DFT results

Q: What does DFT-r2SCAN give for Sn$_{2}$Mn$_{3}$ [Pnma, orthorhombic]?
A: The cell volume per atom is 18.6 A^3/atom.